Computed values

* HfZr2Pd4Sb4 in I-42m, electrons: r2SCAN+SOC (remark: The undoped crystal's own electrons and holes change the coefficient by 10 μV/K or more up to 10¹⁸ per cm³ at 600 K and up to 10¹⁹ at 900 K, and the second set's often at heavier doping and lower temperature too. Those values hang on the gap, and on giving electrons and holes the same relaxation time. HSE06 gives these bands a gap of 0.77 eV) (S²σ/τ)_max at T = 300 K subject to abs(S) ≥ 100 μV/K 12 ×10¹⁰ W/(m K² s)
* triclinic AlInCu2SeS3 in No. 1, holes: r2SCAN+SOC (remark: The undoped crystal's own electrons and holes change the coefficient by 10 μV/K or more up to 10¹⁸ per cm³ at 900 K, and the second set's often at heavier doping and lower temperature too. Those values hang on the gap, and on giving electrons and holes the same relaxation time. r2SCAN usually makes a gap too narrow. HSE06 gives these bands a gap of 1.87 eV) (S²σ/τ)_max at T = 300 K subject to abs(S) ≥ 100 μV/K 17 ×10¹⁰ W/(m K² s)
* orthorhombic AgYBaTeSe2 in No. 63, n-type conduction: HSE06+SOC peak relaxation-time-normalized power factor at 300 K 4.7 ×10¹⁰ W/(m K² s), peak relaxation-time-normalized power factor at 600 K 12 ×10¹⁰ W/(m K² s), peak relaxation-time-normalized power factor at 900 K 22 ×10¹⁰ W/(m K² s)
* orthorhombic potassium beryllium phosphate (KBePO4) in No. 33, n-type conduction: HSE06+SOC peak relaxation-time-normalized power factor at 300 K 3.1 ×10¹⁰ W/(m K² s), peak relaxation-time-normalized power factor at 600 K 8.4 ×10¹⁰ W/(m K² s), peak relaxation-time-normalized power factor at 900 K 16 ×10¹⁰ W/(m K² s)
* Na2C2O4 in P21/c, electrons: r2SCAN+SOC peak relaxation-time-normalized power factor at 300 K 6.5 ×10¹⁰ W/(m K² s), peak relaxation-time-normalized power factor at 600 K 12 ×10¹⁰ W/(m K² s), peak relaxation-time-normalized power factor at 900 K 13 ×10¹⁰ W/(m K² s)
* trigonal Ge2As2Te5 in No. 164, holes: HSE06+SOC peak relaxation-time-normalized power factor at 300 K 34 ×10¹⁰ W/(m K² s), peak relaxation-time-normalized power factor at 600 K 68 ×10¹⁰ W/(m K² s), peak relaxation-time-normalized power factor at 900 K 85 ×10¹⁰ W/(m K² s)
* monoclinic ScAgSrSe3 in No. 11, n-type conduction: HSE06+SOC peak relaxation-time-normalized power factor at 300 K 4.5 ×10¹⁰ W/(m K² s), peak relaxation-time-normalized power factor at 600 K 11 ×10¹⁰ W/(m K² s), peak relaxation-time-normalized power factor at 900 K 17 ×10¹⁰ W/(m K² s)
* triclinic K3ReO2C4N4 in No. 2, n-type conduction: HSE06+SOC (remark: The electrons are so heavy that they may hop rather than move in bands, which the calculation assumes) peak relaxation-time-normalized power factor at 300 K 3.1 ×10¹⁰ W/(m K² s), peak relaxation-time-normalized power factor at 600 K 1.9 ×10¹⁰ W/(m K² s), peak relaxation-time-normalized power factor at 900 K 1.5 ×10¹⁰ W/(m K² s)
* omeiite (OsAs2), n-type conduction: r2SCAN+SOC (remark: The undoped crystal's own electrons and holes change the coefficient by 10 μV/K or more up to 10¹⁸ per cm³ at 600 K and up to 10¹⁹ at 900 K, and the second set's often at heavier doping and lower temperature too. Those values hang on the gap, and on giving electrons and holes the same relaxation time. r2SCAN usually makes a gap too narrow. HSE06 gives these bands a gap of 1.20 eV) (S²σ/τ)_max at T = 300 K subject to abs(S) ≥ 100 μV/K 26 ×10¹⁰ W/(m K² s)
* Mg2TaN3 in C2/m, holes: r2SCAN+SOC peak relaxation-time-normalized power factor at 300 K 13 ×10¹⁰ W/(m K² s), peak relaxation-time-normalized power factor at 600 K 39 ×10¹⁰ W/(m K² s), peak relaxation-time-normalized power factor at 900 K 63 ×10¹⁰ W/(m K² s)
* monoclinic SnCdAg2Se3S in No. 8, n-type conduction: r2SCAN+SOC (remark: The undoped crystal's own electrons and holes change the coefficient by 10 μV/K or more up to 10¹⁸ per cm³ at 600 K and up to 10¹⁹ at 900 K, and the second set's often at heavier doping and lower temperature too. Those values hang on the gap, and on giving electrons and holes the same relaxation time. r2SCAN usually makes a gap too narrow. HSE06 gives these bands a gap of 0.81 eV) peak relaxation-time-normalized power factor at 300 K 0.95 ×10¹⁰ W/(m K² s), peak relaxation-time-normalized power factor at 600 K 2.7 ×10¹⁰ W/(m K² s), peak relaxation-time-normalized power factor at 900 K 5.5 ×10¹⁰ W/(m K² s)
* rhombohedral SnAg4P10 in No. 160, n-type conduction: HSE06+SOC (S²σ/τ)_max at T = 300 K subject to abs(S) ≥ 100 μV/K 1.4 ×10¹⁰ W/(m K² s), (S²σ/τ)_max at T = 600 K subject to abs(S) ≥ 100 μV/K 3.7 ×10¹⁰ W/(m K² s), (S²σ/τ)_max at T = 900 K subject to abs(S) ≥ 100 μV/K 8.5 ×10¹⁰ W/(m K² s)